Task: estimate the r²SCAN+rVV10 with HSE06 band edges result for a Co dopant on a Cu site in Cu2GaAlTe4 [I-4, No. 82] (Wyckoff position 2c at (0, 0.5, 0.25)).
Answer: full width at half maximum of the emission band at 300 K for electron capture at charge +1 0.20 eV

Task: estimate the r²SCAN+rVV10 with HSE06 band edges result for a N dopant on a Te site in BaAgTeF [P4/nmm, No. 129] (remark: further charges may be stable).
Answer: full width at half maximum of the emission band at 300 K for electron capture at charge 0 0.38 eV